Calculated properties

formula	symmetry	case	theory	remark	result
rhombohedral ordered In$_{0.5}$Al$_{0.5}$N	R3m, no. 160	under biaxial strain of -1.6% in the (10$\bar{1}$0) plane	r2SCAN	-	a 3.320 Å; c 16.16 Å; density 5.564 g/cc; mean NN distance 1.933 Å; shortest N–neighbor distance in the first coordination shell 1.837 Å; maximum first-shell bond length around nitrogen 2.157 Å
rhombohedral BaLa$_{3}$	R$\bar{3}$m, no. 166	-	r2SCAN	-	resistivity × MFP, worst axis 29.4 ×10⁻¹⁶ Ω m²
Ba2Au3SnGe4	P-4m2	-	r2SCAN	-	density of states at the Fermi energy 0.34 per eV per atom
amorphous ZnO-In$_{2}$O$_{3}$ (molar ratio 72.6:27.4)	-	-	r²SCAN+rVV10	a learned potential made the glass	density 6.25 g/cc